Crystal & Space group & System & Functional & Remark & Absolute Seebeck coefficient S(T = 600 K) at doping level N = 1e+18 cm⁻³ [μV K⁻¹] & Absolute Seebeck coefficient S(T = 600 K) at doping level N = 1e+19 cm⁻³ [μV K⁻¹] & Absolute Seebeck coefficient S(T = 600 K) at doping level N = 1e+20 cm⁻³ [μV K⁻¹] & Absolute Seebeck coefficient S(T = 600 K) at doping level N = 1e+21 cm⁻³ [μV K⁻¹] \\
\hline
Ga2Te3 & Imm2 & electrons & r²SCAN + spin-orbit coupling & The undoped crystal's own electrons and holes change the coefficient by 10 μV/K or more up to 10¹⁸ per cm³ at 600 K and up to 10¹⁹ at 900 K, and the second set's often at heavier doping and lower temperature too. Those values hang on the gap, and on giving electrons and holes the same relaxation time. r2SCAN usually makes a gap too narrow. HSE06 gives these bands a gap of 0.92 eV & -472 & -398 & -215 & -86 \\